Computed values

## TiRh5Ga4 in No. 123
r2SCAN results
remark: metallic, and in good metals electrons carry most of the heat
bulk modulus divided by modulus of rigidity: 2.51
longitudinal acoustic velocity: 5.65 km s⁻¹
shear sound velocity: 2.88 km s⁻¹
Debye-averaged speed of sound: 3.23 km s⁻¹
Debye temp.: 401 K
minimum lattice thermal conductivity: 1.1 W/(m K)

## PdCu8 in I4/mmm
PBEsol results
calculated band-gap energy: 0.00 eV

## Nd3ScO6 in No. 148
r2SCAN results
conduction-band effective mass: 1.30 m₀

## BaCdTiSe4 in No. 11, (100) in-plane biaxial strain of -1%
GLLB-SC results
calculated min. direct gap: 2.656 eV